Simulation summary

compound; space group; functional; remark; magnetic moment [μB per formula unit]
Nb3WCo8Al4; Pm-3m; SCAN+rVV10; another spin order may be lower; 8.98
Nb2FeCoNi2GaAl; Pmm2; r2SCAN; another spin order may be lower; 3.97
LaNi3; R-3m; r2SCAN; -; 0.46
W3Ni; Pbcm; r2SCAN; -; 0.00